{"formula": "CaSc2S4", "sg": "C2/m", "case": "temperature: 300", "xc": "Boltzmann equation in PET-MAD, on a structure that the potential relaxed and DFT didn't", "ratio of coherences' conductivity κC to total lattice thermal conductivity at room temperature (Boltzmann equation, machine-learned force field) [%]": 3, "four-phonon scattering rate normalized to the total rate for heat-carrying phonons at room temperature (BTE with MLP force constants) [%]": 5, "Λ50 at room temperature (phonon BTE, MLIP) [nm]": 23.7}
{"formula": "In6WO12", "sg": "#148", "case": "temperature: 300", "xc": "Boltzmann equation in PET-MAD, on a structure that the potential relaxed and DFT didn't", "ratio of coherences' conductivity κC to total lattice thermal conductivity at room temperature (Boltzmann equation, machine-learned force field) [%]": 22, "four-phonon scattering rate normalized to the total rate for heat-carrying phonons at room temperature (BTE with MLP force constants) [%]": 5, "Λ50 at room temperature (phonon BTE, MLIP) [nm]": 17.7}